Computed values

Ag3BaSb2 in P-3m1, No. 164 by r²SCAN+rVV10 → ratio of absorption cross-section to particle volume for a small sphere suspended in water at wavelengths of 400 to 700 nm 12 μm²/μm³, ratio of absorption cross-section to particle volume for a small sphere suspended in water at wavelengths of 700 to 1350 nm 11 μm²/μm³
GaCu2Rh5B2 in P4/mbm, No. 127 by r2SCAN → ratio of absorption cross-section to particle volume for a small sphere suspended in water at wavelengths of 400 to 700 nm 17 μm²/μm³, ratio of absorption cross-section to particle volume for a small sphere suspended in water at wavelengths of 700 to 1350 nm 6.1 μm²/μm³
SnPt2Ca2 in C2/c, No. 15 by r2SCAN → ratio of absorption cross-section to particle volume for a small sphere suspended in water at wavelengths of 400 to 700 nm 21 μm²/μm³, ratio of absorption cross-section to particle volume for a small sphere suspended in water at wavelengths of 700 to 1350 nm 5.6 μm²/μm³
SnGaAu4 in Cmc2_1, No. 36 by r2SCAN → ratio of absorption cross-section to particle volume for a small sphere suspended in water at wavelengths of 400 to 700 nm 14 μm²/μm³, ratio of absorption cross-section to particle volume for a small sphere suspended in water at wavelengths of 700 to 1350 nm 2.0 μm²/μm³
PdBaGe2 in Pmmn, No. 59 by r2SCAN → ratio of absorption cross-section to particle volume for a small sphere suspended in water at wavelengths of 400 to 700 nm 15 μm²/μm³, ratio of absorption cross-section to particle volume for a small sphere suspended in water at wavelengths of 700 to 1350 nm 7.3 μm²/μm³
Sn2AuS in R-3m, No. 166 by r2SCAN → ratio of absorption cross-section to particle volume for a small sphere suspended in water at wavelengths of 400 to 700 nm 11 μm²/μm³, ratio of absorption cross-section to particle volume for a small sphere suspended in water at wavelengths of 700 to 1350 nm 3.9 μm²/μm³
GaZnIrSc in F-43m, No. 216 by r2SCAN → ratio of absorption cross-section to particle volume for a small sphere suspended in water at wavelengths of 400 to 700 nm 15 μm²/μm³, ratio of absorption cross-section to particle volume for a small sphere suspended in water at wavelengths of 700 to 1350 nm 9.3 μm²/μm³
In2PtSc in Cmcm, No. 63 by r2SCAN → ratio of absorption cross-section to particle volume for a small sphere suspended in water at wavelengths of 400 to 700 nm 15 μm²/μm³, ratio of absorption cross-section to particle volume for a small sphere suspended in water at wavelengths of 700 to 1350 nm 4.8 μm²/μm³
ZnTi2B2 in Cmmm, No. 65 by r2SCAN → ratio of absorption cross-section to particle volume for a small sphere suspended in water at wavelengths of 400 to 700 nm 13 μm²/μm³, ratio of absorption cross-section to particle volume for a small sphere suspended in water at wavelengths of 700 to 1350 nm 5.5 μm²/μm³
BaSi2 in P6/mmm by r2SCAN → ratio of absorption cross-section to particle volume for a small sphere suspended in water at wavelengths of 400 to 700 nm 23 μm²/μm³, ratio of absorption cross-section to particle volume for a small sphere suspended in water at wavelengths of 700 to 1350 nm 7.7 μm²/μm³
La4CSb2 in I4/mmm, No. 139 by r²SCAN+rVV10 → ratio of absorption cross-section to particle volume for a small sphere suspended in water at wavelengths of 400 to 700 nm 14 μm²/μm³, ratio of absorption cross-section to particle volume for a small sphere suspended in water at wavelengths of 700 to 1350 nm 11 μm²/μm³
NiMg2Ca in Cmcm, No. 63 by r2SCAN → ratio of absorption cross-section to particle volume for a small sphere suspended in water at wavelengths of 400 to 700 nm 19 μm²/μm³, ratio of absorption cross-section to particle volume for a small sphere suspended in water at wavelengths of 700 to 1350 nm 5.3 μm²/μm³
CaBa4Sb3O12 in Im-3m, No. 229 by r2SCAN → ratio of absorption cross-section to particle volume for a small sphere suspended in water at wavelengths of 400 to 700 nm 0.41 μm²/μm³, ratio of absorption cross-section to particle volume for a small sphere suspended in water at wavelengths of 700 to 1350 nm 1.7 μm²/μm³
In3PtSc3Ge2 in P-62m, No. 189 by r2SCAN → ratio of absorption cross-section to particle volume for a small sphere suspended in water at wavelengths of 400 to 700 nm 10 μm²/μm³, ratio of absorption cross-section to particle volume for a small sphere suspended in water at wavelengths of 700 to 1350 nm 4.0 μm²/μm³
Al4Nb3Ti in Pmn2_1, No. 31 by r2SCAN → ratio of absorption cross-section to particle volume for a small sphere suspended in water at wavelengths of 400 to 700 nm 11 μm²/μm³, ratio of absorption cross-section to particle volume for a small sphere suspended in water at wavelengths of 700 to 1350 nm 4.1 μm²/μm³
GaAu5Mg2 in I4/mmm, No. 139 by r2SCAN → ratio of absorption cross-section to particle volume for a small sphere suspended in water at wavelengths of 400 to 700 nm 16 μm²/μm³, ratio of absorption cross-section to particle volume for a small sphere suspended in water at wavelengths of 700 to 1350 nm 2.0 μm²/μm³
Pd2In in C2/m by r2SCAN → ratio of absorption cross-section to particle volume for a small sphere suspended in water at wavelengths of 400 to 700 nm 22 μm²/μm³, ratio of absorption cross-section to particle volume for a small sphere suspended in water at wavelengths of 700 to 1350 nm 4.9 μm²/μm³
CuNb2As in P2_1/m, No. 11 by r2SCAN → ratio of absorption cross-section to particle volume for a small sphere suspended in water at wavelengths of 400 to 700 nm 12 μm²/μm³, ratio of absorption cross-section to particle volume for a small sphere suspended in water at wavelengths of 700 to 1350 nm 4.5 μm²/μm³
LaCuAl2Si in I4mm by r2SCAN → ratio of absorption cross-section to particle volume for a small sphere suspended in water at wavelengths of 400 to 700 nm 13 μm²/μm³, ratio of absorption cross-section to particle volume for a small sphere suspended in water at wavelengths of 700 to 1350 nm 4.8 μm²/μm³
Rh3ScY2 in P4/mmm, No. 123 by r2SCAN → ratio of absorption cross-section to particle volume for a small sphere suspended in water at wavelengths of 400 to 700 nm 23 μm²/μm³, ratio of absorption cross-section to particle volume for a small sphere suspended in water at wavelengths of 700 to 1350 nm 6.1 μm²/μm³
W14TaHf in Cmmm, No. 65 by r2SCAN → ratio of absorption cross-section to particle volume for a small sphere suspended in water at wavelengths of 400 to 700 nm 11 μm²/μm³, ratio of absorption cross-section to particle volume for a small sphere suspended in water at wavelengths of 700 to 1350 nm 4.2 μm²/μm³
Pd8P2Te in C2/m, No. 12 by r2SCAN → ratio of absorption cross-section to particle volume for a small sphere suspended in water at wavelengths of 400 to 700 nm 19 μm²/μm³, ratio of absorption cross-section to particle volume for a small sphere suspended in water at wavelengths of 700 to 1350 nm 5.2 μm²/μm³
NiY4Te2Se in P2/m, No. 10 by r²SCAN+rVV10 → ratio of absorption cross-section to particle volume for a small sphere suspended in water at wavelengths of 400 to 700 nm 13 μm²/μm³, ratio of absorption cross-section to particle volume for a small sphere suspended in water at wavelengths of 700 to 1350 nm 13 μm²/μm³
BiInAu2 in Pm, No. 6 by r2SCAN → ratio of absorption cross-section to particle volume for a small sphere suspended in water at wavelengths of 400 to 700 nm 10 μm²/μm³, ratio of absorption cross-section to particle volume for a small sphere suspended in water at wavelengths of 700 to 1350 nm 2.1 μm²/μm³
LaNiRhB2C in I-4m2 by r2SCAN → ratio of absorption cross-section to particle volume for a small sphere suspended in water at wavelengths of 400 to 700 nm 16 μm²/μm³, ratio of absorption cross-section to particle volume for a small sphere suspended in water at wavelengths of 700 to 1350 nm 5.1 μm²/μm³
La2GeP in Cmcm, No. 63 by r²SCAN+rVV10 → ratio of absorption cross-section to particle volume for a small sphere suspended in water at wavelengths of 400 to 700 nm 12 μm²/μm³, ratio of absorption cross-section to particle volume for a small sphere suspended in water at wavelengths of 700 to 1350 nm 7.0 μm²/μm³
Ca3AgAl8 in R3m by r2SCAN → ratio of absorption cross-section to particle volume for a small sphere suspended in water at wavelengths of 400 to 700 nm 15 μm²/μm³, ratio of absorption cross-section to particle volume for a small sphere suspended in water at wavelengths of 700 to 1350 nm 4.2 μm²/μm³
Pd2TeO6 in P42/mnm by r2SCAN → ratio of absorption cross-section to particle volume for a small sphere suspended in water at wavelengths of 400 to 700 nm 24 μm²/μm³, ratio of absorption cross-section to particle volume for a small sphere suspended in water at wavelengths of 700 to 1350 nm 10 μm²/μm³
Cu5Y6 in Immm, No. 71 by r2SCAN → ratio of absorption cross-section to particle volume for a small sphere suspended in water at wavelengths of 400 to 700 nm 30 μm²/μm³, ratio of absorption cross-section to particle volume for a small sphere suspended in water at wavelengths of 700 to 1350 nm 6.8 μm²/μm³
L12 Pt3Er by r2SCAN → ratio of absorption cross-section to particle volume for a small sphere suspended in water at wavelengths of 400 to 700 nm 7.6 μm²/μm³, ratio of absorption cross-section to particle volume for a small sphere suspended in water at wavelengths of 700 to 1350 nm 5.9 μm²/μm³
AlAg3Sc4 in R-3m, No. 166 by r2SCAN → ratio of absorption cross-section to particle volume for a small sphere suspended in water at wavelengths of 400 to 700 nm 23 μm²/μm³, ratio of absorption cross-section to particle volume for a small sphere suspended in water at wavelengths of 700 to 1350 nm 9.9 μm²/μm³
ordered Hf1.5Zr1.5In in Pmmm, No. 47 by r2SCAN → ratio of absorption cross-section to particle volume for a small sphere suspended in water at wavelengths of 400 to 700 nm 16 μm²/μm³, ratio of absorption cross-section to particle volume for a small sphere suspended in water at wavelengths of 700 to 1350 nm 4.2 μm²/μm³